With r2SCAN meta-GGA, we obtain for In4Si [P2/m] a unit cell volume of 2034 Å³ and a number of atoms in the cell of 80.
Calculations on orthorhombic La2Co4Sb3As [Amm2] with r2SCAN+rVV10 yield a unit cell volume of 388.3 Å³ and a number of formula units Z of 2.
With r2SCAN meta-GGA, we obtain for Cs2BaTa2O7 [I4/mmm] a cell volume V (Z = 2) of 397.2 Å³.
With r2SCAN meta-GGA, we obtain for tetragonal CrCoIr2 [P4/mmm] (remark: doubtful) a cell volume (Z = 1) of 52.62 Å³.